First-principles data

Q: What does r2SCAN+rVV10 give for ScInTe2 (R-3m)?
A: The unit cell volume (hexagonal axes) is 361.3 Å³ and the number of formula units Z is 3.

Task: estimate the EAM (force field) result for PdNiPt10 (P2/m).
Answer: unit cell volume (12 atoms) 180.7 Å³

Q: What does DFT-PBEsol give for AgScTe2 (P-421m)?
A: The volume of the unit cell (8 atoms) is 203.1 Å³ and the volume per atom is 25.39 Å³.

Task: estimate the DFT-PBEsol result for Rb4KNaSb2 (P-6m2).
Answer: cell volume 341.7 Å³ and number of formula units Z 1

Task: estimate the DFT (r2SCAN) result for In6Ag3Sr2 (P-62m).
Answer: cell volume 289.8 Å³, number of atoms in the cell 11 and volume per atom 26.35 Å³

Task: estimate the r2SCAN+rVV10 result for C10H4F4O2 (P-1).
Answer: unit cell volume (Z = 3) 663.6 Å³

Task: estimate the hybrid DFT (HSE06) result for CuAuCs2Te2 (C2/m).
Answer: cell volume (Z = 2) 541.1 Å³

Task: estimate the MS2 result for Al2Mn3Si3O12 (Ia-3d).
Answer: volume of the unit cell (160 atoms) 1560 Å³ and volume per atom 9.750 Å³

Q: What does PET-OMAD-S (machine-learned potential) give for GaAlAg2S4 (C2)?
A: The conventional cell volume is 333.0 Å³, the number of atoms in the cell is 16 and the volume per atom is 20.81 Å³.

Q: What does DFT-PBE give for cubic lanthanum titanium trioxide?
A: The unit cell volume is 61.87 Å³ and the number of formula units Z is 1.

Q: What does vdW-DF give for In4NP3 (P3m1)?
A: The unit cell volume is 202.6 Å³, the number of atoms in the cell is 8 and the volume per atom is 25.32 Å³.

Task: estimate the PET-OMAD-S (machine-learned potential) result for beta-zirconium (Im-3m).
Answer: unit cell volume (2 atoms) 43.54 Å³ and volume per atom 21.77 Å³